Simulation summary

At the r2SCAN with HSE06 band edges level, substitutional Sb on the Sn site in Cu4CdZnSn2S8 (P-42m, tetragonal) (1d position, fractional coordinates 0.5, 0.5, 0) shows an unpaired-electron count n_unp at a net charge of +1 of 0.00, an unpaired-electron count n_unp at a net charge of 0 of 1 and an unpaired-electron count n_unp at a net charge of -1 of 0.00.
At the DFT-r2SCAN level, Sr3CoN3 (P63/m) (at 600 K) shows a κL of 2.7 W/(m K), a lattice thermal conductivity κ_pure of isotopically pure material of 2.7 W/(m K), a lattice thermal conductivity κL for 100 nm grains of 1.9 W/(m K), a lattice component of thermal diffusivity of 1.3 mm²/s, a CV of 2.10 MJ/(m³ K) and a heat-capacity-weighted phonon–phonon linewidth in per cent of frequency of 4.4.
At the DFT-r2SCAN level, a (100)-oriented surface of Cs3W2Si2N8 (Pmm2, orthorhombic) shows an E_surf of 0.95 J m-2.
According to DFT-r2SCAN, Hf3Zr3CoSb2 (P-62m, hexagonal) has a K0 of 128 GPa.
According to r2SCAN+rVV10, glassy silicon lanthanum aluminum oxynitride (La/(Si+La+Al) = 0.36, Al/(Si+La+Al) = 0.08, N/(N+O) = 0.15) (remark: a learned potential made the glass) has a mass density (ρ) of 4.294 g/cc, a tensile modulus of 93.2 GPa, an avg. CN of cations of 5.21, a mean bond length ⟨d⟩ of 2.115 Å and a ΔE_form of -3.02 eV atom⁻¹.
According to DFT-HSE06, CuH2P2O7 (C2/c) has a calculated energy band gap of 4.54 eV.
At the DFT-r2SCAN level, MoAlSb (I4mm, tetragonal) shows a 400–700 nm absorption cross section per volume of a sphere in water in the small-particle limit of 5.0 μm²/μm³ and a 700–1350 nm absorption cross section per volume of a sphere in water in the small-particle limit of 1.1 μm²/μm³.
According to MACE-MPA-0 (machine-learned potential), NiAuTe (P4/nmm, tetragonal) (remark: without LO-TO splitting) has a top zone-centre optical mode of 126 cm^-1.
According to DFT-PBEsol, strontium scandate (Ama2, orthorhombic) (under biaxial strain of +0.5% in the (010) plane) (remark: without LO-TO splitting) has a top zone-centre optical mode of 725 cm^-1.
According to a dielectric-dependent hybrid+SOC, a PbZrO3/LaScO3 heterostructure on LaScO3(001) has a hole barrier from the first layer into the second layer of 0.848 eV, a calculated band gap Eg of the first layer of 3.413 eV and a calculated band gap Eg of the second layer of 6.168 eV.
According to DFT-HSE06, substitutional vanadium on the S site in anhydrite III (calcium sulfate) (P6_422, hexagonal) (1-in-6 replacement) has a substitution energy E_sub of 0.19 eV.
At the DFT-r2SCAN level, BaCu2Si2O7 (Pnma, orthorhombic) shows a calculated energy band gap of 1.81 eV.